Calculated properties

With r2SCAN with HSE06 band edges, we obtain for Cl_O in barium tungstate-II (site 4e at 0.14 0.75 0.71) (remark: further charges may be stable) a unpaired electrons (charge +1) of 0.00 and a unpaired electrons (charge 0) of 1.

With r2SCAN+rVV10 with HSE06 band edges, we obtain for v_S in PdGeSeS2 (C2/m, monoclinic) (site 4i at 0.13 0 0.96) a unpaired electrons (charge +2) of 0.00, a unpaired electrons (charge 0) of 0.00, a unpaired electrons (charge -1) of 1 and a unpaired electrons (charge -2) of 0.00.

Calculations on v_As in MgZnSn2As4 (I-4, tetragonal) with r2SCAN+rVV10 with HSE06 band edges yield a unpaired electrons (charge +1) of 0.00, a unpaired electrons (charge 0) of 1 and a unpaired electrons (charge -1) of 0.00.

Calculations on Co_Mg in Mg2Cd2Te3Se (C2, monoclinic) with r2SCAN+rVV10 with HSE06 band edges yield a unpaired electrons (charge +1) of 4, a unpaired electrons (charge 0) of 3 and a unpaired electrons (charge -1) of 2.

With r2SCAN with HSE06 band edges, we obtain for O_F in perovskite potassium magnesium fluoride (Pm-3m, cubic) a unpaired electrons (charge +1) of 2, a unpaired electrons (charge 0) of 1 and a unpaired electrons (charge -1) of 0.00.

Calculations on v_O in Sr3O(CO4) (I4/mcm, tetragonal) (site 16l at 0.12 0.62 0.33) with r2SCAN with HSE06 band edges (remark: further charges may be stable) yield a unpaired electrons (charge +2) of 0.00, a unpaired electrons (charge 0) of 0.00 and a unpaired electrons (charge -1) of 1.

Calculations on P on Si's site in Ag2BeSiSe4 (I-4) with r2SCAN with HSE06 band edges yield a unpaired electrons (charge +1) of 0.00, a unpaired electrons (charge 0) of 1 and a unpaired electrons (charge -1) of 0.00.

Calculations on v_As in ordered AlAs0.5P0.5 (P-4m2, tetragonal) with r2SCAN with HSE06 band edges (remark: further charges may be stable) yield a unpaired electrons (charge +3) of 0.00, a unpaired electrons (charge +1) of 0.00, a unpaired electrons (charge 0) of 1 and a unpaired electrons (charge -1) of 0.00.

With r2SCAN with HSE06 band edges, we obtain for S_N in barium azide (P21/m, monoclinic) (site 2e at 0.78 0.25 0.58) (remark: further charges may be stable) a unpaired electrons (charge +1) of 0.00, a unpaired electrons (charge 0) of 1 and a unpaired electrons (charge -1) of 0.00.

With r2SCAN with HSE06 band edges, we obtain for Cu_Zn in wurtzite zinc oxide (P63mc, hexagonal) a unpaired electrons (charge +1) of 2 and a unpaired electrons (charge 0) of 1.

Calculations on N_S in Sr2Zn2O2SeS (P3m1, trigonal) with r2SCAN with HSE06 band edges (remark: further charges may be stable) yield a unpaired electrons (charge 0) of 1 and a unpaired electrons (charge -1) of 0.00.

Calculations on O_i in insoluble anhydrite (calcium sulfate) with r2SCAN with HSE06 band edges yield a unpaired electrons (charge +1) of 1, a unpaired electrons (charge 0) of 0.00, a unpaired electrons (charge -1) of 1 and a unpaired electrons (charge -2) of 0.00.

Calculations on Al_Si in devitrite (Na2Ca3Si6O16) (site 2i at 0.11 0.9 0.86) with r2SCAN with HSE06 band edges (remark: further charges may be stable) yield a unpaired electrons (charge 0) of 1 and a unpaired electrons (charge -1) of 0.00.

With r2SCAN with HSE06 band edges, we obtain for Ni_Cu in Cu2CdSiS4 (Pmn21, orthorhombic) a unpaired electrons (charge +1) of 2, a unpaired electrons (charge 0) of 1 and a unpaired electrons (charge -1) of 0.00.

With r2SCAN with HSE06 band edges, we obtain for O_F in rutile magnesium fluoride a unpaired electrons (charge +1) of 2, a unpaired electrons (charge 0) of 1 and a unpaired electrons (charge -1) of 0.00.

Calculations on Cu_In in Cu2In2Se3S (C2, monoclinic) with r2SCAN with HSE06 band edges (remark: further charges may be stable) yield a unpaired electrons (charge 0) of 2 and a unpaired electrons (charge -2) of 0.00.

Calculations on v_Ge in ZnBeGe2N4 (I-4, tetragonal) (site 2d at 0 0.5 0.75) with r2SCAN with HSE06 band edges (remark: further charges may be stable) yield a unpaired electrons (charge +4) of 0.00, a unpaired electrons (charge +3) of 1, a unpaired electrons (charge +2) of 0.00, a unpaired electrons (charge +1) of 1, a unpaired electrons (charge 0) of 0.00 and a unpaired electrons (charge -1) of 3.

With r2SCAN with HSE06 band edges, we obtain for Hf vacancy in HfTi3O8 (P-1) a unpaired electrons (charge +2) of 0.00, a unpaired electrons (charge +1) of 1, a unpaired electrons (charge 0) of 0.00, a unpaired electrons (charge -1) of 1, a unpaired electrons (charge -2) of 0.00 and a unpaired electrons (charge -4) of 0.00.

With r2SCAN with HSE06 band edges, we obtain for La_i in beta-La2WO6 (remark: further charges may be stable) a unpaired electrons (charge +3) of 0.00, a unpaired electrons (charge +2) of 1 and a unpaired electrons (charge 0) of 1.

With r2SCAN with HSE06 band edges, we obtain for F on Se's site in Cu3NbSe2S2 (Cmm2) a unpaired electrons (charge +1) of 0.00, a unpaired electrons (charge 0) of 1 and a unpaired electrons (charge -1) of 0.00.

With r2SCAN+rVV10 with HSE06 band edges, we obtain for N_Se in RbAuSe (Cmcm, orthorhombic) a unpaired electrons (charge 0) of 1 and a unpaired electrons (charge -1) of 0.00.

Calculations on v_Ti in magnesium orthotitanate (P4122, tetragonal) with r2SCAN with HSE06 band edges (remark: further charges may be stable) yield a unpaired electrons (charge +1) of 1, a unpaired electrons (charge 0) of 0.00 and a unpaired electrons (charge -1) of 1.

Calculations on Sr vacancy in Ba2SrSeO6 (Fm-3m) with r2SCAN with HSE06 band edges yield a unpaired electrons (charge +2) of 2, a unpaired electrons (charge +1) of 1, a unpaired electrons (charge 0) of 0.00 and a unpaired electrons (charge -2) of 0.00.

Calculations on Si on O's site in α-Al2O3 (R-3c) with r2SCAN with HSE06 band edges (remark: further charges may be stable) yield a unpaired electrons (charge +4) of 0.00, a unpaired electrons (charge +2) of 0.00, a unpaired electrons (charge +1) of 1, a unpaired electrons (charge 0) of 0.00, a unpaired electrons (charge -1) of 1 and a unpaired electrons (charge -2) of 0.00.